DFT results

DFT (r2SCAN) gives In12Ag6Ba in R-3m an energy above hull (E_hull) of 90 meV per atom, a crystal binding energy relative to isolated atoms of 2.62 eV/atom, a D(EF) of 0.37 per eV per atom, a bare linear specific-heat coefficient γb of 16.7 mJ/(mol K²) and a crystallographic density Dx of 7.67 g/cm3.
PBEsol+DMFT predicts that Ni2CaSrSi2 in P4mm has a Sommerfeld coefficient γ of 12.030 mJ/(mol K²).
DFT (r2SCAN) gives SnNiPd2 in P4/mmm an energy above hull (E_hull) of 66 meV per atom, a crystal binding energy relative to isolated atoms of 4.36 eV/atom, a D(EF) of 0.30 per eV per atom, a bare linear specific-heat coefficient γb of 2.84 mJ/(mol K²), a crystallographic density Dx of 10.84 g/cm3 and a formation energy per atom including spin-orbit coupling of -0.326 eV/atom.
r²SCAN+rVV10 predicts that amorphous Ta0.75La0.19Zn0.06O2.22 (remark: a learned potential made the glass) has a vibrational entropy at 300 K of 2.59 k_B per atom and a ZPVE of 68.4 meV per atom.